Calculated properties

| compound | symmetry | method | remark | result |
|---|---|---|---|---|
| cubic La3PdCl3 | I4132 | r2SCAN+rVV10 | - | unit cell volume 1672 Å³; number of formula units Z 8; volume per atom 29.86 Å³ |
| orthorhombic Sr2GaSnSe5 | Cmc21 | r2SCAN+rVV10 | - | cell volume (Z = 4) 954.0 Å³; volume per atom 26.50 Å³ |
| rhombohedral Sn2GePb2 | R3m | MACE-MPA-0 (machine-learned potential) | - | unit cell volume (hexagonal axes, Z = 6) 1070 Å³; volume per atom 35.65 Å³ |
| Tm6Ta5C11 | R-3m | r²SCAN | - | volume of the unit cell (hexagonal axes, 66 atoms) 852.7 Å³ |
| monoclinic Cd3HgSTe3 | Pm | PET-OMAD-S (machine-learned potential) | - | volume of the conventional unit cell 254.1 Å³; number of formula units Z 1 |
| orthorhombic Pt2NiAl3 | Fmmm | LAK | - | volume of the conventional unit cell 807.7 Å³; number of formula units Z 8 |
| rhombohedral Lu2NO | R-3m | SevenNet-l3i5 (machine-learned potential) | - | unit cell volume (hexagonal axes, 12 atoms) 155.4 Å³; volume per atom 12.95 Å³ |
| CdGa2Se2S2 | Fmm2 | HSE06+D3 | - | volume of the conventional unit cell 647.4 Å³; number of formula units Z 4 |
| cubic KNbCl6 | F-43m | PBE+D3(BJ) | - | unit cell volume (32 atoms) 943.8 Å³; volume per atom 29.50 Å³ |
| orthorhombic Mn2Pd7Au2 | Imm2 | r²SCAN | - | unit cell volume (Z = 2) 348.3 Å³ |
| Ti2W3Sn | Cmmm | GGA-PBEsol | - | volume of the unit cell (12 atoms) 195.3 Å³ |
| WPd2 | Immm | GGA-PBEsol | - | unit cell volume 87.58 Å³; number of atoms in the cell 6 |
| Nb3Pd4C3 | P3 | r²SCAN | - | unit cell volume (80 atoms) 1030 Å³; volume per atom 12.88 Å³ |
| trigonal Au3GaBi2 | P3m1 | r²SCAN | - | unit cell volume (Z = 1) 145.3 Å³ |
| hexagonal Na3Sb | - | r2SCAN+rVV10 | - | unit cell volume 229.1 Å³; number of formula units Z 2 |
| Zn3SSeTe | Imm2 | r²SCAN | - | volume of the unit cell (12 atoms) 281.5 Å³ |
| YMg3Pd2 | P6/mmm | GGA-PBE | - | unit cell volume 122.0 Å³; number of formula units Z 1 |
| WAl2As4 | I-4 | r2SCAN+rVV10 | - | cell volume 335.3 Å³; number of atoms in the cell 14; volume per atom 23.95 Å³ |
| rhombohedral MgAl2Se4 | R-3m | MACE-MPA-0+D3(BJ) (machine-learned potential) | - | cell volume (hexagonal axes, 21 atoms) 496.8 Å³ |
| tetragonal Sr2Au5Zn2 | P4/mmm | r²SCAN | - | unit cell volume (Z = 1) 194.5 Å³ |
| hexagonal Sc2Ni12P7 | P-6 | r²SCAN | - | unit cell volume (Z = 1) 246.3 Å³ |
| orthorhombic CdZn3O4 | Pmn21 | r²SCAN | - | cell volume V 205.1 Å³; number of formula units Z 2 |
| Ba3Se2Te | P-3m1 | PET-OMat-S+D3(BJ) (machine-learned potential) | - | volume of the conventional unit cell 229.2 Å³; number of atoms in the cell 6; volume per atom 38.19 Å³ |
| MoPt2-type VPt2 | Immm | SG4 | - | unit cell volume (6 atoms) 84.87 Å³; volume per atom 14.15 Å³ |
| orthorhombic FePtPd3Ni3 | Pmm2 | r²SCAN | - | unit cell volume 105.3 Å³; number of formula units Z 1 |
| Pr2PdO4 | I4/mmm | GGA-PBEsol | doubtful: the cells may be in different spin or electronic states, so their differences needn't come from the stated change | volume of the conventional unit cell (Z = 2) 183.4 Å³ |
| rhombohedral HgPdF6 | R-3m | DFT-LDA | - | conventional cell volume (hexagonal axes, 24 atoms) 276.0 Å³; volume per atom 11.50 Å³ |
| ottemannite (Sn2S3) | Pnma | PBEsol0 | - | volume of the conventional unit cell (Z = 4) 466.2 Å³; volume per atom 23.31 Å³ |
| rhombohedral BaSr3Pd8 | R3m | r²SCAN | - | unit cell volume (hexagonal axes) 739.4 Å³; number of formula units Z 3 |
| NaCuAl2Te4 | P21/m | r2SCAN+rVV10 | - | volume of the conventional unit cell 479.7 Å³; number of atoms in the cell 16; volume per atom 29.98 Å³ |
| tetragonal LaCuSbO | P4/nmm | GGA-PBE | - | volume of the conventional unit cell 166.9 Å³; number of atoms in the cell 8; volume per atom 20.86 Å³ |
| Al2NP | Ima2 | r2SCAN+D3(BJ) | - | conventional cell volume 473.7 Å³; number of atoms in the cell 32 |